double perovskite Ca2FeOsO6 (P21/c)
functional: DFT-PBEsol
remark: doubtful
conventional cell volume (Z = 2): 222.8 Å³

LaSe2 (Immm)
functional: r²SCAN+D3(BJ)-ATM
volume of the unit cell: 351.8 Å³
number of formula units Z: 4